Calculated properties

When PuCu2I8 [C2/m] is calculated with r2SCAN+U+rVV10, the volume is 39.3 Å³ per atom. We ran r2SCAN on Zn3Au4Mg [P4/mmm] and found that its interband ε2 (0.5 eV) is 41, its interband ε2 (0.75 eV) is 17, its interband ε2 (1 eV) is 22, its interband ε2 (1.25 eV) is 16, its interband ε2 (1.5 eV) is 11 and its interband ε2 (2 eV) is 15.